First-principles data

compound  symmetry  theory  highest polar longitudinal optical phonon frequency [1/cm]
BiHO12P4  P-1  DFT (r2SCAN)  3340
CsO3V  Pbcm  DFT (r2SCAN)  999
Sr5SnSe6  C2/m  r²SCAN and r²SCAN+rVV10  202
ordered WSe0.5S1.5  Pm  r²SCAN and r²SCAN+rVV10  429
As2CaCuO7  P21/c  r²SCAN and HSE06  942
ordered Ge0.25Si0.75O2  P3221  DFT (r2SCAN)  1202
AlCrLa3S7  P21  r²SCAN and PBEsol+U  490
CoMg2O8V2  Cmce  r²SCAN+U and HSE06  958